DFT results

Cd2SnO4 (cadmium stannate) (space group Pbam)
functional: HSE06, corrected for spin-orbit coupling
computed band gap: 2.08 eV

MgPuN2 (space group C2/m)
functional: r2SCAN meta-GGA
average electron effective mass: 12.00 m_0

Si (silicon) (space group P42/mnm)
functional: optPBE-vdW
computed lowest direct bandgap: 1.554 eV
experiment: Si (phase not stated): smallest direct gap = 3.4 eV (4.2 K, at the Γ point)

Mg6ZnAl (space group C2/m), neutral Zn interstitial, 32-atom cell
functional: DFT (PBEsol)
near-Fermi-level density of states (DOS, window half-width ≈ 0.4 eV): 0.385 states/eV per atom

Ta6WFe5 (space group Cmmm)
functional: r2SCAN meta-GGA
remark: metallic, and in good metals electrons carry most of the heat
ratio of bulk to shear moduli (K/G): 2.32
longitudinal sound velocity vL: 4.71 km/s
transverse wave speed cT: 2.46 km/s
average sound velocity: 2.75 km/s
Debye characteristic temperature: 334 K
minimum lattice thermal conductivity: 0.89 W m⁻¹ K⁻¹

CsMgH3 (space group R-3m)
functional: r2SCAN meta-GGA
G: 20.2 GPa
Young's modulus: 47.7 GPa
Poisson's ratio σ: 0.18
density: 3.20 g/cm^3
bulk modulus B: 25.0 GPa
AU: 0.32

BaSrMg5Cd5 (space group Pmmm)
functional: PET-OMat-S (machine-learned potential)
E_form: -0.20 eV per atom

c-BN(110) deposited on platinum(100)
functional: r²SCAN+rVV10
remark: an idealized interface; this method failed its lab check
inverse interfacial capacitance density at fixed ionic positions: -1.6 m²/F
ΔEOT (frozen ions): -0.6 Å

amorphous Si70La30 oxide
functional: a learned potential
density: 3.531 g/cm^3
total atom concentration: 66.655 atoms/nm³
average cation CN: 4.871

BaPdAs (space group I41md)
functional: r²SCAN+rVV10
ħω_p (intraband, unscreened): 3.12 eV
lowest of the three principal unscreened plasma energies: 2.43 eV
lowest plasmon excitation energy: 10.25 eV
solar absorptance at zero transmittance: 58 %
VLT (10 nm film): 52 %
hyperbolic bandwidth: 0.01 eV

SrMg2As2 (space group P-3m1), Se substitutional on As
functional: r²SCAN+rVV10 with HSE06 band edges
remark: further charges may be stable
trap level Et − Ev (1+/0): 1.92 eV
trap depth Ec − Et (1+/0): 0.03 eV

melt-quenched amorphous Ta0.82Ti0.18O2.41
functional: r²SCAN+rVV10
remark: a learned potential made the glass
density: 6.95 g/cm^3